DFT results

[r²SCAN] TiGeO4 (I41md, #109), temperature: 300: lattice thermal conductivity along c at 300 K by the Boltzmann equation in r2SCAN = 7.16 W/(m K)
[r²SCAN+rVV10] Be2ZnTe3 (Cmc21, #36), temperature: 300: lattice thermal conductivity along c at 300 K by the Boltzmann equation in r2SCAN = 19.75 W/(m K)
[r²SCAN] SnMgScLi2Sb (R3m, #160), temperature: 300, grain: 50: lattice thermal conductivity along c at 300 K by the Boltzmann equation in r2SCAN = 9.72 W/(m K), share of the lattice thermal conductivity in r2SCAN at 300 K that is left in grains of 50 nm = 30 %
[r²SCAN] HfO2 (Pbca, #61), temperature: 300: lattice thermal conductivity along c at 300 K by the Boltzmann equation in r2SCAN = 10.80 W/(m K); vs experiment: HfO2 (phase not stated): thermal conductivity = 1.73 W/(m K) (ceramic, density 9.0 g/cm3)
[r²SCAN] B6TeO12 (R-3, #148), temperature: 300: lattice thermal conductivity along c at 300 K by the Boltzmann equation in r2SCAN = 4.90 W/(m K)
[r²SCAN] Al4B6O15 (R3, #146), temperature: 300: lattice thermal conductivity along c at 300 K by the Boltzmann equation in r2SCAN = 23.31 W/(m K), ratio of the lattice thermal conductivity to the linear expansion at 300 K in r2SCAN = 3.76 MW/m
[r²SCAN] Ga2ZnGeN4 (Pmn21, #31), temperature: 300, grain: 20: lattice thermal conductivity along c at 300 K by the Boltzmann equation in r2SCAN = 97.76 W/(m K)
[r²SCAN+rVV10] InBeZnCuSe4 (I-4, #82), temperature: 300, grain: 20: lattice thermal conductivity along c at 300 K by the Boltzmann equation in r2SCAN = 7.45 W/(m K)
[r²SCAN+rVV10] ordered Hg0.25Cd0.5Zn0.25Se (I-42m, #121), temperature: 300: lattice thermal conductivity along c at 300 K by the Boltzmann equation in r2SCAN = 1.33 W/(m K)
[r²SCAN+rVV10] LiInSb4 (F222), temperature: 300: lattice thermal conductivity along c at 300 K by the Boltzmann equation in r2SCAN = 3.34 W/(m K)
[r²SCAN+rVV10] GaCuTeS (Cc, #9), temperature: 300: lattice thermal conductivity along c at 300 K by the Boltzmann equation in r2SCAN = 9.47 W/(m K)
[r²SCAN+rVV10] Mg3H4O (R-3m, #166), temperature: 300: lattice thermal conductivity along c at 300 K by the Boltzmann equation in r2SCAN = 1.58 W/(m K)
[r²SCAN] Ga2CdSiP4 (I-4, #82), temperature: 300: lattice thermal conductivity along c at 300 K by the Boltzmann equation in r2SCAN = 17.80 W/(m K)
[r²SCAN] ZnBa2TeO6 (C2/m, #12), temperature: 300: lattice thermal conductivity along c at 300 K by the Boltzmann equation in r2SCAN = 1.16 W/(m K)
[r²SCAN] AgCuSc2Te4 (P3m1), temperature: 300: lattice thermal conductivity along c at 300 K by the Boltzmann equation in r2SCAN = 0.90 W/(m K)
[r²SCAN] InCdHgCuTe4 (I-4, #82), temperature: 300: lattice thermal conductivity along c at 300 K by the Boltzmann equation in r2SCAN = 1.59 W/(m K)
[r²SCAN] CuPt-ordered GaAlAs2 (R3m): lattice thermal conductivity along c at 300 K by the Boltzmann equation in r2SCAN = 39.22 W/(m K); vs experiment: Al0.5Ga0.5As (alloy, F-43m): thermal conductivity = 11 W/(m K) (alloy)